Simulation summary

At the DFT (r2SCAN) level, PtHg (R-3m) shows an E_f of 0.06 eV per atom. In the lab, PtHg (P4/mmm) shows a formation enthalpy of -4.6 kcal/mol. According to DFT (PBEsol), PdHg2 (P4/mmm) has an E_f of -0.18 eV per atom.